Calculated properties

monoclinic Li2CuFeRh4O9 in No. 8 / r2SCAN+U / net magnetization per magnetic atom after relaxation of the spin directions 0.00 μB
Y2CBr2 in R-3m / HSE06+D3 / computed VBM–CBM gap 1.62 eV
chalcopyrite silver gallium ditelluride, ε_biax = -1.5% in the (110) plane / HSE06 / frequency of the lowest Γ-point optical mode (negative values denote imaginary frequencies) 30.54 cm-1
tetragonal ZnGaAlSe4 in No. 82, neutral Al vacancy, in the aluminum-rich limit / r2SCAN / formation enthalpy 4.27 eV
trigonal ZnSc9N10 in No. 164 / r2SCAN / formation energy per atom -1.86 eV per atom
monoclinic Nd2HgO4(100) in No. 12, top layer O, then O and NdHg, from the bulk band edges / HSE06 (remark: 4f levels left out) / surface EA 3.10 eV
tetragonal TiAgAl2 in No. 123 / OFR2 / V/N 15.9 Å³ per atom
ScAuPb in F-43m / r2SCAN / CBM effective mass 0.53 m₀
orthorhombic FeCr4F12 in No. 71 / r2SCAN+U (remark: has imaginary modes; without LO-TO splitting) / highest phonon wavenumber at q = 0 (without LO–TO splitting) 549 cm-1
tetragonal Sc4Ir3Ga in No. 123 / r2SCAN / total magnetic moment per atom 0.02 μB per atom
monoclinic NH4Gd(C2O4)2·H2O in No. 13 / r2SCAN+rVV10 / saturation magnetisation μ_0M_s 0.37 T
Cu2P8Se3I2 in Pbcm / r2SCAN+rVV10 / closest P–P contact distance 2.20 Å / minimum copper–phosphorus bond distance d_min 2.21 Å / minimum phosphorus–selenium bond distance d_min 2.27 Å / minimum copper–iodine bond distance d_min 2.59 Å
tetragonal Mn3FeRh12 in No. 123 / r2SCAN / EFG Vzz (Fe) -1.04 ×10²¹ V/m² / EFG asymmetry (Fe) 0.00
orthorhombic Ba3MgGa in No. 63 / r2SCAN+rVV10 / minimum barium–gallium bond distance d_min 3.53 Å / minimum barium–magnesium bond distance d_min 3.57 Å
rhombohedral Ni3Se8 in No. 148 / r2SCAN+rVV10 / flatness of the Wulff polyhedron 1.03 / weighted surface energy of the Wulff shape 0.61 J m⁻² / E_form (5 nm NP) -0.165 eV per atom / sphericity of the Wulff shape 0.94
tetragonal La2PdCu in No. 123 / r2SCAN (remark: without LO-TO splitting) / highest phonon wavenumber at q = 0 (without LO–TO splitting) 115 cm-1